| formula | space group | functional | calculated band gap [eV] |
|---|---|---|---|
| orthorhombic Cr2Se2IBr | Pmm2 | r²SCAN+rVV10 | 0.44 |